Nb₄GaSnC₂ (P6̄m2) by DFT-r2SCAN -> resistivity rise at 300 K 0.40 % per K, resistivity at 77 K 3.4 μΩ cm, resistivity of 8nm wire along best of three axes at 300 K 28 μΩ cm, current weighted mean free path at 300 K 5.1 nm, Drude lifetime at 300 K 7.9 fs, electronic thermal conductivity by Wiedemann Franz at 300 K 28 W/(m K)
Sc₂HfRh₃ (Cmmm) by DFT-r2SCAN -> field gradient Vzz (Sc) -0.26 ×10²¹ V/m², field gradient's asymmetry (Sc) 0.01, quadrupole coupling size (Sc) 1.37 MHz, highest NQR line (Sc) 0.294 MHz, field gradient Vzz (Hf) 2.79 ×10²¹ V/m², field gradient's asymmetry (Hf) 0.00
Nd3AgSiSe7 (P63) by r2SCAN+rVV10 -> mean Bader basin volume (Ag) 19.0 Å³, mean Bader basin volume (Nd) 19.7 Å³, mean Bader basin volume (Si) 7.8 Å³, mean Bader basin volume (Se) 30.1 Å³
CuV2O6 (P-1), +2% uniaxial strain along [001], other dimensions held by DFT-HSE06 -> computed band gap 3.5 eV
SnTe2 (Ibam) by r2SCAN+rVV10 shifted to the HSE06 gap -> computed onset above band gap 0.94 eV, onset of direct absorption at 10 per μm 1.92 eV, direct absorption at 589 nm 19 per μm, efficiency of an ideal solar cell 0.5 μm thick by direct absorption 8.5 %
MnAgZnIn (P4mm) by DFT-PBEsol (remark: doubtful: it relaxed to a cell whose proportions differ from the given one's by over 8%; without LO-TO splitting) -> highest zone-center phonon 215 cm⁻¹
HfZr₂Pd₄As₄ (Pm) by DFT-r2SCAN -> shear modulus 56.3 GPa, Young's modulus 148 GPa, Poisson ratio 0.32, density 9.05 g/cm³, hydrostatic bulk modulus 134 GPa, universal anisotropy index 0.23
RbTb(SeO4)2 (P-3) by DFT-r2SCAN -> mean Bader basin volume (Rb) 27.8 Å³, mean Bader basin volume (Tb) 14.2 Å³, mean Bader basin volume (Se) 8.5 Å³, mean Bader basin volume (O) 18.5 Å³
SrCu₂Se₂ (I4/mmm) by r2SCAN shifted to the HSE06 gap -> refractive index at 589 nm (across c) 3.13, refractive index at 589 nm (along c) 3.70
Na₂Pa₂PuSe₆ (C2/m) by r2SCAN+rVV10 -> states at Fermi level with spin-orbit coupling 0.53 per eV per atom
Sr5Ga6O14 (P21/c), Ga on Sr's site, site 4e at 0.16 0.09 0.47 by r2SCAN with HSE06 band edges -> zero phonon line (hole capture at charge 0) 2.96 eV, relaxation energy (hole capture at charge 0) 1.45 eV, mean phonon energy (hole capture at charge 0) 47 meV, emission width at 300 K (hole capture at charge 0) 0.72 eV
LuInO₃ (P6₃cm) by r2SCAN + spin-orbit coupling -> valence spin splitting 0.00 meV, conduction spin splitting 0.00 meV
CsMgCrF₆ (Imma) by r2SCAN+U (remark: the magnetic order is undecided) -> largest atomic moment 2.40 μB, magnetisation 0.26 T, lead of parallel spins over the best other order 0.0 meV per magnetic atom
Ba₂AuGe (P2₁/m) by DFT-r2SCAN -> states at the Fermi level per eV per atom of its element (Ba 5d) 0.62, states at the Fermi level per eV per atom of its element (Au 5d) 0.077, states at the Fermi level per eV per atom of its element (Ge 4s) 0.030, states at the Fermi level per eV per atom of its element (Ge 4p) 0.67
P63/mmc Ti(0001) on R-3m CsICl2(01-12) by r2SCAN+rVV10 with HSE06 band edges (remark: this method failed a lab check: a barrier's change between two metals on one substrate) -> electron barrier 1.92 eV, hole barrier 1.28 eV
CeEuCuTeSe₂ (Cmcm) by r2SCAN+rVV10 -> nearest neighbours (Cu–Se) 2.45 Å, nearest neighbours (Cu–Te) 2.64 Å, nearest neighbours (Ce–Se) 2.97 Å, nearest neighbours (Eu–Se) 3.09 Å
Zn₄Si (I4/m) by BLYP -> formation energy 0.2 eV per atom
rock-salt cadmium telluride by DFT-HSE06 -> computed band gap 0.0 eV; vs expt.: CdTe (zincblende, F-43m): band gap 1.56 eV (300 K)
NaBeCrSe₃ (Cmcm) by DFT-r2SCAN -> field gradient Vzz (Na) 0.177 ×10²¹ V/m², field gradient's asymmetry (Na) 0.04, quadrupole coupling size (Na) 0.446 MHz, highest NQR line (Na) 0.223 MHz, field gradient Vzz (Be) 0.21 ×10²¹ V/m², field gradient's asymmetry (Be) 0.98
Ti₅Sn (P6̄2m) by DFT-r2SCAN -> nearest neighbours (Ti–Ti) 2.86 Å, nearest neighbours (Ti–Sn) 2.90 Å
La₂MnPt₄Sb₃ (P4̄m2) by DFT-r2SCAN -> plasma frequency 2.30 eV, rms Fermi velocity 3.19 ×10⁵ m/s, resistivity times mean free path 34.3 ×10⁻¹⁶ Ω m², lowest plasma frequency 2.21 eV, highest plasma frequency 2.34 eV, resistivity times mean free path along best axis 32.9 ×10⁻¹⁶ Ω m²
Ti₄CuAgAl₆ (C2/m) by DFT-r2SCAN -> formation energy -0.4 eV per atom
MgPd4PtSb (P4/mmm) by DFT-r2SCAN -> field gradient Vzz (Mg) 0.17 ×10²¹ V/m², field gradient's asymmetry (Mg) 0.00, quadrupole coupling size (Mg) 0.797 MHz, highest NQR line (Mg) 0.239 MHz, field gradient Vzz (Pd) 4.24 ×10²¹ V/m²
strontium borohydride (Sr(BH₄)₂) (Pbcn) by r2SCAN + spin-orbit coupling -> valence spin splitting 0.00 meV, valence spin splitting coefficient α 0.00 eV Å, conduction spin splitting 0.00 meV, conduction spin splitting coefficient α 0.00 eV Å
In4GaN5 (P21), (100) surface by DFT-r2SCAN -> surface energy 1.6 J/m²
YTcRu (Cmcm) by r2SCAN with the coupling to phonons -> Sommerfeld coefficient γ in r2SCAN, with any correction for spin-orbit coupling 7.23 mJ/(mol K²)
La₄Ni₃Ag (Pmm2) by DFT-r2SCAN -> resistivity times mean free path along worst axis 18.7 ×10⁻¹⁶ Ω m²
CrPd₁₂Sn₃ (P4/mmm) by DFT-r2SCAN -> magnetic moment 0.2 μB per atom
Np2O(PO4)2 (Cmce) by DFT-r2SCAN -> sizes of spin moments (with spin-orbit coupling, Np) 2.35 μB, net spin moment (with spin-orbit coupling) 5.72 μB per formula unit
ordered AlAs₀.₂₅Sb₀.₇₅ (Pmm2) by DFT-PBEsol -> lowest optical phonon at the zone centre (negative if imaginary) 58.21 cm⁻¹
Ca3Ge2As4 (P21/c), C on As's site, site 4e at 0.03 0.69 0.22, in the growth that favours it most by r2SCAN with HSE06 band edges -> formation energy with Fermi level in mid gap 2.35 eV
InAsF6 (R-3), F vacancy, in the growth that favours it most by r2SCAN with HSE06 band edges (remark: further charges may be stable) -> formation energy with Fermi level at valence band top (charge +1) -0.48 eV, formation energy with Fermi level at valence band top (charge 0) 0.48 eV, formation energy with Fermi level at valence band top (charge -1) 2.30 eV